Calculated properties

Mn16Be8AlSi23 (P4mm) (double counting: fixed, bands: r2scan, kelvin: 600) was studied in r2SCAN+DMFT at 600 K with a fixed double counting, where its magnetic ions' share of the states at the poorer edge of the gap by DMFT, taken as 0 if there is no gap or a wide band sets it equals 0.00 % and its electronic heat capacity coefficient by DMFT equals 48 mJ/(mol K²).

intermetallic ScCoAl (Amm2, orthorhombic) was studied in PBEsol+DMFT at 600 K with a fixed double counting, where its magnetic ions' share of the states at the poorer edge of the gap by DMFT, taken as 0 if there is no gap or a wide band sets it equals 0.00 % and its electronic heat capacity coefficient by DMFT equals 11.55 mJ/(mol K²).

When TiC (Fm-3m) is measured, the Sommerfeld coefficient is 0.51 mJ/(mol K²) (B1 (NaCl type)). Within PBEsol+DMFT at 600 K with a fixed double counting, rock-salt TiC (Fm-3m) is found to have a magnetic ions' share of the states at the poorer edge of the gap by DMFT, taken as 0 if there is no gap or a wide band sets it of 0.00 % and an electronic heat capacity coefficient by DMFT of 0.66 mJ/(mol K²).

Within PBEsol+DMFT at 600 K with a fixed double counting, Y6Co3Ni (Pmn21) (double counting: fixed, bands: pbesol, kelvin: 600) is found to have a magnetic ions' share of the states at the poorer edge of the gap by DMFT, taken as 0 if there is no gap or a wide band sets it of 0.00 % and an electronic heat capacity coefficient by DMFT of 30 mJ/(mol K²).

the hafnium niobium indium carbide HfNbInC (P6$_3$mc, hexagonal) (double counting: fixed, bands: r2scan, kelvin: 600) was studied in r2SCAN+DMFT at 600 K with a fixed double counting, where its magnetic ions' share of the states at the poorer edge of the gap by DMFT, taken as 0 if there is no gap or a wide band sets it equals 0.00 % and its electronic heat capacity coefficient by DMFT equals 2.708 mJ/(mol K²).

Within r2SCAN+DMFT at 600 K with a fixed double counting, intermetallic Ti$_4$MnGaAl$_2$ (P4/mmm, tetragonal) (double counting: fixed, bands: r2scan, kelvin: 600) is found to have a magnetic ions' share of the states at the poorer edge of the gap by DMFT, taken as 0 if there is no gap or a wide band sets it of 0.00 % and an electronic heat capacity coefficient by DMFT of 50.4 mJ/(mol K²).

intermetallic Sr$_6$Ni (Pnma, orthorhombic) was studied in PBEsol+DMFT at 600 K with a fixed double counting, where its magnetic ions' share of the states at the poorer edge of the gap by DMFT, taken as 0 if there is no gap or a wide band sets it equals 0.00 % and its electronic heat capacity coefficient by DMFT equals 8.75 mJ/(mol K²).

Within r2SCAN+DMFT at 600 K with a fixed double counting, the titanium chromium manganese carbide Ti$_2$CrMn$_2$C$_2$ (I4/mmm, tetragonal) (double counting: fixed, bands: r2scan, kelvin: 600) is found to have a magnetic ions' share of the states at the poorer edge of the gap by DMFT, taken as 0 if there is no gap or a wide band sets it of 0.00 % and an electronic heat capacity coefficient by DMFT of 27.3 mJ/(mol K²).